Calculated properties

Sc6TeO12 (R-3, no. 148), Te interstitial, at the allowed chemical potentials that minimize its formation energy
functional: r²SCAN with HSE06 band edges
remark: further charges may be stable
defect formation energy of the +6 charge state for E_F at the valence band edge: -7.70 eV
defect formation energy of the +2 charge state for E_F at the valence band edge: 1.30 eV